Simulation summary

dithallium tritelluride (Tl₂Te₃) in C2/c, holes
functional: r²SCAN+SOC
remark: The undoped crystal's own electrons and holes change the coefficient by 10 μV/K or more up to 10¹⁸ per cm³ at 600 K and up to 10¹⁹ at 900 K, and the second set's often at heavier doping and lower temperature too. Those values, of which some even have their sign reversed, hang on the gap, and on giving electrons and holes the same relaxation time. r2SCAN usually makes a gap too narrow. HSE06 gives these bands a gap of 0.68 eV
S at carrier concentration 1e+18 cm⁻³ and T = 600 K: 348 μV K⁻¹
S at carrier concentration 1e+19 cm⁻³ and T = 600 K: 441 μV K⁻¹
S at carrier concentration 1e+20 cm⁻³ and T = 600 K: 260 μV K⁻¹
S at carrier concentration 1e+21 cm⁻³ and T = 600 K: 102 μV K⁻¹